Calculated properties

[DFT-PBEsol] monoclinic MgCd5O6 (C2): cell volume (Z = 2) = 371.1 Å³
[DFT-HSE06] trigonal Al3PSb2 (P3m1): volume of the unit cell (Z = 2) = 314.5 Å³, volume per atom = 26.20 Å³
[rVV10+SOC] trigonal BaPb2Te3 (P-3m1): volume of the unit cell = 231.3 Å³, number of atoms in the cell = 6
[HSE06+D3] monoclinic LuBr2Cl (C2/m): cell volume V (Z = 4) = 496.5 Å³
[DFT-r2SCAN] tetragonal Zr2PdCu3In2 (P-4m2): unit cell volume = 133.6 Å³, number of atoms in the cell = 8, volume per atom = 16.70 Å³
[optB88-vdW] tetragonal Zr2NTe (P4/mmm): volume of the unit cell (4 atoms) = 79.32 Å³, volume per atom = 19.83 Å³
[rVV10] trigonal ZrSn2S3Se3 (P3m1): volume of the unit cell (Z = 1) = 225.6 Å³
[DFT-r2SCAN] K3ZnPH2 (R3m): volume of the unit cell (hexagonal axes) = 494.1 Å³, number of atoms in the cell = 21
[DFT-HSE06] tetragonal Cd2SnSiAs4 (I-4): cell volume = 417.9 Å³, number of atoms in the cell = 16, volume per atom = 26.12 Å³
[r²SCAN+D3(BJ)] monoclinic Sb2SeTe2 (P2/m): conventional cell volume = 311.6 Å³, number of formula units Z = 2, volume per atom = 31.16 Å³
[PBE+U] K2NiAs2O7 (P21212): cell volume = 409.2 Å³, number of atoms in the cell = 24, volume per atom = 17.05 Å³
[PBE+D3(BJ)] Sn3ReS6Se2 (P3m1): conventional cell volume = 254.6 Å³, number of atoms in the cell = 12
[DFT-r2SCAN] orthorhombic Bi2ZnO5 (Pbca): unit-cell volume = 892.2 Å³, number of atoms in the cell = 64
[Stillinger-Weber (force field)] monoclinic Zn3CdSSe2Te (Pm): cell volume V (8 atoms) = 197.3 Å³
[PBE+D3(BJ)] trigonal Ta3Br8 (P-3m1): unit cell volume (22 atoms) = 556.4 Å³
[r²SCAN+rVV10] cubic Ag2O (Fm-3m): volume of the unit cell (12 atoms) = 183.0 Å³
[DFT (LDA)] L21 MnNi2Sb: cell volume = 205.4 Å³, number of atoms in the cell = 16, volume per atom = 12.84 Å³
[r²SCAN+rVV10] rhombohedral LiReO4 (R-3): unit cell volume (hexagonal axes, 36 atoms) = 616.7 Å³, volume per atom = 17.13 Å³
[DFT-PBE] trigonal Zn4Se3Te (P3m1): unit cell volume = 199.7 Å³, number of atoms in the cell = 8, volume per atom = 24.96 Å³
[DFT-r2SCAN] tetragonal Pd12CuAl3 (P4/mmm): conventional cell volume = 230.7 Å³, number of formula units Z = 1
[r²SCAN+rVV10] cubic In3NbTe4 (I-43m): unit cell volume (16 atoms) = 544.5 Å³
[r²SCAN+rVV10] monoclinic Mn3(SCN)2S2 (C2/m): unit cell volume (Z = 2) = 411.8 Å³
[DFT-PBEsol] cubic FeMg2TaO6 (Fm-3m): unit cell volume = 434.9 Å³, number of formula units Z = 4
[r²SCAN+rVV10] Zr4TiTe8 (R-3m): volume of the conventional unit cell (hexagonal axes) = 1115 Å³, number of atoms in the cell = 39, volume per atom = 28.60 Å³